When BiMg23La6 (#225) is calculated with r²SCAN, the cell volume per atom is 26.6 Å3/atom.

We ran vdW-DF2 on In substituting for Pb in LaPdPb (P31m) (1 in 9) (remark: doubtful: it includes the strain energy of another functional's geometry) and found that its ΔE_sub is -0.19 eV.

When CdZnTe2 (110) covered by Lu3Si5 is calculated with r2SCAN with HSE06 band edges (remark: this method failed a lab check: a barrier's change between two contacts on one III–V crystal; this method failed a lab check: a barrier's change between two nitrides or other such compounds on Si or Ge), the φ_Bn is 0.614 eV and the φ_Bp is 0.863 eV.

We ran HSE06 with spin–orbit coupling on conduction-band electrons in SnAl2S4 (#66) and found that its maximum S²σ/τ at 300 K for abs(S) ≥ 100 μV/K is 5.0 ×10¹⁰ W/(m K² s).